First-principles data

At the r2SCAN level, Hf3Zr2 [Cmcm, orthorhombic] shows a G-modulus of 53.4 GPa, an E of 137 GPa, a Poisson's ratio ν of 0.28, a theoretical density of 10.5 g/cm^3, a hydrostatic bulk modulus of 104 GPa and a universal anisotropic index of 0.03.
At the r2SCAN level, Ca4Ag3Al [Pmm2, orthorhombic] shows a G-modulus of 14.3 GPa, an E of 37.9 GPa, a Poisson's ratio ν of 0.33, a theoretical density of 3.92 g/cm^3, a hydrostatic bulk modulus of 35.2 GPa and a universal anisotropic index of 1.5.
According to r2SCAN, Ti2Rh3Cu [P-3m1, trigonal] has a G-modulus of 69.3 GPa, an E of 188 GPa, a Poisson's ratio ν of 0.35, a theoretical density of 9.31 g/cm^3, a hydrostatic bulk modulus of 214 GPa and a universal anisotropic index of 0.95.